First-principles data

r²SCAN+U shifted to the HSE06 gap gives MgW4O12 (P1) a n_∞ of 2.94, an electronic part of the relative permittivity (ε_el) of 8.65, an index of refraction at 589 nm of 2.08, a long-wavelength birefringence of 0.525, a birefringence (λ = 589 nm) of 0.236 and an E_onset (direct absorption, α = 1/μm) of 0.97 eV. r²SCAN+U shifted to the HSE06 gap gives Zr9VO20 (P1) a n_∞ of 2.10, an electronic part of the relative permittivity (ε_el) of 4.42, an index of refraction at 589 nm of 2.14, a long-wavelength birefringence of 0.107, a birefringence (λ = 589 nm) of 0.115 and an Abbe number V_d of 39. r²SCAN shifted to the HSE06 gap gives Ce3ZnAlS7 (P63) a n_∞ of 2.26, an electronic part of the relative permittivity (ε_el) of 5.09, an index of refraction at 589 nm of 2.32, a long-wavelength birefringence of 0.076, a birefringence (λ = 589 nm) of 0.083 and an Abbe number V_d of 27. r²SCAN shifted to the HSE06 gap gives Sr2MgS3 (P-3m1) a n_∞ of 2.15, an electronic part of the relative permittivity (ε_el) of 4.63, an index of refraction at 589 nm of 2.24, a long-wavelength birefringence of 0.003, a birefringence (λ = 589 nm) of 0.005 and an Abbe number V_d of 19. r²SCAN shifted to the HSE06 gap+SOC predicts that CaAtF (P4/nmm) has a n_∞ of 2.09, an electronic part of the relative permittivity (ε_el) of 4.36, an index of refraction at 589 nm of 2.19, a long-wavelength birefringence of 0.138, a birefringence (λ = 589 nm) of 0.176 and an Abbe number V_d of 15. r²SCAN+rVV10 shifted to the HSE06 gap gives KBaAuS2 (P2/c) a n_∞ of 2.14, an electronic part of the relative permittivity (ε_el) of 4.59, an index of refraction at 589 nm of 2.24, a long-wavelength birefringence of 0.231, a birefringence (λ = 589 nm) of 0.279 and an Abbe number V_d of 15. r²SCAN+rVV10 shifted to the HSE06 gap predicts that C3H5N5 (P21/c) has a n_∞ of 1.71, an electronic part of the relative permittivity (ε_el) of 2.91, an index of refraction at 589 nm of 1.73, a long-wavelength birefringence of 0.243, a birefringence (λ = 589 nm) of 0.262 and an Abbe number V_d of 41. r²SCAN+U shifted to the HSE06 gap gives Ba2PaWO6 (Fm-3m) a n_∞ of 2.26, an electronic part of the relative permittivity (ε_el) of 5.11, an index of refraction at 589 nm of 2.48, an E_onset (direct absorption, α = 1/μm) of 2.25 eV, a computed optical absorption onset relative to E_g of 0.76 eV and an E_onset (direct absorption, α = 10/μm) of 2.84 eV. r²SCAN+rVV10 shifted to the HSE06 gap gives zinc indium telluride (ZnIn2Te4) (I-42m) a n_∞ of 2.93, an electronic part of the relative permittivity (ε_el) of 8.60, an index of refraction at 589 nm of 3.45, a long-wavelength birefringence of 0.061, a birefringence (λ = 589 nm) of 0.194 and an E_onset (direct absorption, α = 1/μm) of 1.51 eV. r²SCAN+U shifted to the HSE06 gap predicts that MnCrTi(PO4)3 (R3c) has a n_∞ of 1.78, an electronic part of the relative permittivity (ε_el) of 3.19, an index of refraction at 589 nm of 1.82, a long-wavelength birefringence of 0.040, a birefringence (λ = 589 nm) of 0.044 and an Abbe number V_d of 28. r²SCAN+rVV10 shifted to the HSE06 gap gives C12H12BrNO5 (P21) a n_∞ of 1.81, an electronic part of the relative permittivity (ε_el) of 3.29, an index of refraction at 589 nm of 1.92, a long-wavelength birefringence of 0.348, a birefringence (λ = 589 nm) of 0.515 and an Abbe number V_d of 7.5. r²SCAN shifted to the HSE06 gap predicts that BaMgTe2O7 (Ama2) has a n_∞ of 1.92, an electronic part of the relative permittivity (ε_el) of 3.70, an index of refraction at 589 nm of 1.97, a long-wavelength birefringence of 0.095, a birefringence (λ = 589 nm) of 0.109 and an Abbe number V_d of 31. r²SCAN shifted to the HSE06 gap predicts that AcTiO3Cl (C2/m) has a n_∞ of 1.97, an electronic part of the relative permittivity (ε_el) of 3.90, an index of refraction at 589 nm of 2.02, a long-wavelength birefringence of 0.063, a birefringence (λ = 589 nm) of 0.066 and an Abbe number V_d of 31. r²SCAN shifted to the HSE06 gap gives Ca2NpO5 (Cmcm) a n_∞ of 1.86, an electronic part of the relative permittivity (ε_el) of 3.46, an index of refraction at 589 nm of 1.90, a long-wavelength birefringence of 0.101, a birefringence (λ = 589 nm) of 0.096 and an Abbe number V_d of 31. r²SCAN+rVV10 shifted to the HSE06 gap predicts that LaAuOSe (P21) has a n_∞ of 2.70, an electronic part of the relative permittivity (ε_el) of 7.28, an index of refraction at 589 nm of 3.10, a long-wavelength birefringence of 0.153, a birefringence (λ = 589 nm) of 0.349 and an E_onset (direct absorption, α = 1/μm) of 2.23 eV. r²SCAN shifted to the HSE06 gap gives NaGdAs2O7 (C2) a n_∞ of 1.69, an electronic part of the relative permittivity (ε_el) of 2.87, an index of refraction at 589 nm of 1.71, a long-wavelength birefringence of 0.022, a birefringence (λ = 589 nm) of 0.022 and an Abbe number V_d of 51. r²SCAN shifted to the HSE06 gap predicts that titanium oxyfluoride (TiOF2) (P4/mmm) has a n_∞ of 1.89, an electronic part of the relative permittivity (ε_el) of 3.59, an index of refraction at 589 nm of 1.98, a long-wavelength birefringence of 0.744, a birefringence (λ = 589 nm) of 0.878 and an E_onset (direct absorption, α = 1/μm) of 4.02 eV. r²SCAN+U shifted to the HSE06 gap gives ZnVP2O7 (P-1) a n_∞ of 1.71, an electronic part of the relative permittivity (ε_el) of 2.93, an index of refraction at 589 nm of 1.73, a long-wavelength birefringence of 0.039, a birefringence (λ = 589 nm) of 0.042 and an Abbe number V_d of 58. r²SCAN shifted to the HSE06 gap gives Sr3Ga2O6 (I4/mmm) a n_∞ of 1.89, an electronic part of the relative permittivity (ε_el) of 3.56, an index of refraction at 589 nm of 1.93, a long-wavelength birefringence of 0.039, a birefringence (λ = 589 nm) of 0.050 and an Abbe number V_d of 28. r²SCAN+rVV10 shifted to the HSE06 gap predicts that Rb2AgNbS4 (Fddd) has a n_∞ of 2.16, an electronic part of the relative permittivity (ε_el) of 4.67, an index of refraction at 589 nm of 2.29, a long-wavelength birefringence of 0.124, a birefringence (λ = 589 nm) of 0.146 and an Abbe number V_d of 11. r²SCAN shifted to the HSE06 gap gives Ra3In2O6 (I4/mmm) a n_∞ of 2.03, an electronic part of the relative permittivity (ε_el) of 4.13, an index of refraction at 589 nm of 2.15, a long-wavelength birefringence of 0.051, a birefringence (λ = 589 nm) of 0.077 and an E_onset (direct absorption, α = 1/μm) of 2.49 eV. r²SCAN+rVV10 shifted to the HSE06 gap gives Rb3LaAc2S6 (C2/m) a n_∞ of 2.08, an electronic part of the relative permittivity (ε_el) of 4.32, an index of refraction at 589 nm of 2.17, a long-wavelength birefringence of 0.092, a birefringence (λ = 589 nm) of 0.113 and an Abbe number V_d of 17. r²SCAN+rVV10 shifted to the HSE06 gap predicts that V2O4(SO4) (Pnma) has a n_∞ of 2.12, an electronic part of the relative permittivity (ε_el) of 4.49, an index of refraction at 589 nm of 2.25, a long-wavelength birefringence of 0.055, a birefringence (λ = 589 nm) of 0.088 and an E_onset (direct absorption, α = 1/μm) of 3.05 eV. r²SCAN+U shifted to the HSE06 gap gives Sc2Cr2O7 (C2/m) a n_∞ of 2.08, an electronic part of the relative permittivity (ε_el) of 4.34, an index of refraction at 589 nm of 2.16, a long-wavelength birefringence of 0.126, a birefringence (λ = 589 nm) of 0.159 and an Abbe number V_d of 19.